Calculations on Ba2SnO4 (barium orthostannate) [Fddd, #70] with SCAN+rVV10 yield a cell volume of 1114 Å³ and a number of formula units Z of 8.

With r2SCAN, we obtain for MnAu14Sn [P4/mmm] a cell volume of 284.2 Å³ and a number of atoms in the cell of 16.

With optB88-vdW, we obtain for CdI2 [R-3m] a cell volume (hexagonal axes, 18 atoms) of 677.1 Å³ and a volume per atom of 37.61 Å³.

With rVV10, we obtain for AlGaSe2 [Cm] a cell volume of 619.1 Å³ and a number of formula units Z of 6.

Calculations on CsSnI3 (cesium tin iodide) [I4/mcm, #140] with HSE06 yield a cell volume of 958.2 Å³ and a number of formula units Z of 4.

Calculations on AlB4Mo [P6/mmm, #191] with r2SCAN yield a cell volume of 51.48 Å³ and a number of formula units Z of 1.

Calculations on NaOSeV [Pmm2, #25] with PBEsol yield a cell volume (Z = 1) of 75.57 Å³ and a volume per atom of 18.89 Å³.

Calculations on AlAsIn4P4 [Imm2, #44] with SevenNet-l3i5 (machine-learned potential) yield a cell volume of 516.8 Å³ and a number of formula units Z of 2.